First-principles data

Calculations on a Sn-on-Zn antisite defect (Sn_Zn) in monoclinic SnZnLi2Se4 in Pc, No. 7 (in the growth that favours it most) with r2SCAN with HSE06 band edges yield a defect formation energy E^f for a mid-gap Fermi level of 0.83 eV.
With DFT-r2SCAN, we obtain for orthorhombic Zn3Pt4Y2 in Cmce, No. 64 a DOS at E_F with SOC of 0.33 per eV per atom and an E_coh with spin-orbit coupling of 4.63 eV per atom.
Calculations on hexagonal Cu2Sc in P6/mmm, No. 191 (on the lattice of ScZn2) with DFT-PBEsol yield a (ρλ)_ab of 7.769 10⁻¹⁶ Ω m² and a ρλ product along [001] of 15.61 10⁻¹⁶ Ω m².
With DFT-r2SCAN, we obtain for Ca3Pt2Ag in P4/mmm a stiffness matrix element C11 of 99.8 GPa, a stiffness matrix element C12 of 47.3 GPa, a stiffness matrix element C13 of 44.8 GPa, a stiffness matrix element C33 of 83.1 GPa, a stiffness matrix element C44 of 31.7 GPa and a stiffness matrix element C66 of 31.5 GPa.
With DFT-HSE06, we obtain for rhombohedral Sr2SeS in R3m, No. 160 a calculated E_g of 3.28 eV.
With DFT-r2SCAN, we obtain for a dilute solid solution of copper in tetragonal Sn3PdSr in I4mm, No. 107 (remark: it replaces Pd) a dissolution energy at saturation of 0.14 eV and a relaxation volume ΔV_rel of -2.6 Å³ per solute atom.
With r2SCAN+U, we obtain for monoclinic ScCoSr2O6 in C2/m, No. 12 a Re(ε) at 633 nm of 6.3 and an imaginary part of the dielectric constant at a wavelength of 633 nm of 5.2.
Calculations on orthorhombic Bi2MgBa2 in Ibam, No. 72 with HSE06 + spin-orbit coupling yield a c-axis Seebeck coefficient α_c (undoped, T = 300 K) of 46 μV K⁻¹, a c-axis Seebeck coefficient α_c (undoped, T = 600 K) of 79 μV K⁻¹ and a c-axis Seebeck coefficient α_c (undoped, T = 900 K) of 108 μV K⁻¹.